Simulation summary

Within DFT-PBE, DyNiSb (space group F-43m, no. 216) is found to have a unit cell volume of 256.6 Å³ and a number of atoms in the cell of 12.

Within DFT (r2SCAN), Mg4Ta2O9 (space group P1, no. 1) is found to have a unit cell volume of 167.4 Å³ and a number of formula units Z of 1.

wurtzite-derived MgGeN2 was studied in hybrid DFT (HSE06), where its unit cell volume equals 187.2 Å³ and its number of formula units Z equals 4.

Within MACE-MPA-0+D3(BJ) (machine-learned potential), Bi4Te3SSe2 (space group Pm, no. 6) is found to have a unit cell volume of 308.6 Å³, a number of formula units Z of 1 and a volume per atom of 30.86 Å³.

Within hybrid DFT (HSE06), SrPt2Zn3 (space group P6/mmm, no. 191) is found to have a unit cell volume of 112.3 Å³, a number of atoms in the cell of 6 and a volume per atom of 18.72 Å³.

Within r2SCAN+rVV10, Ti2RuIr (space group Fm-3m, no. 225) is found to have a unit cell volume of 231.7 Å³ and a number of formula units Z of 4.

Within r2SCAN+U+rVV10, AgFeBr5 (space group C2/c) is found to have a unit cell volume (28 atoms) of 871.4 Å³.

InGa2Te3 (space group C2/m) was studied in r2SCAN+rVV10, where its unit cell volume (Z = 4) equals 767.8 Å³.

Within DFT (r2SCAN), HfZr (space group P4/mmm, no. 123) is found to have a unit cell volume of 45.64 Å³ and a number of atoms in the cell of 2.

Ba2NiLi (space group R3m, no. 160) was studied in vdW-DF-C09, where its unit cell volume (hexagonal axes, 12 atoms) equals 380.3 Å³.

Sr2TiSnO6 (space group I4/m, no. 87) was studied in MACE-MPA-0 (machine-learned potential), where its unit cell volume (Z = 2) equals 258.4 Å³.

VSe2 (space group P63/mmc, no. 194) was studied in rev-vdW-DF2, where its unit cell volume equals 236.0 Å³ and its number of atoms in the cell equals 12.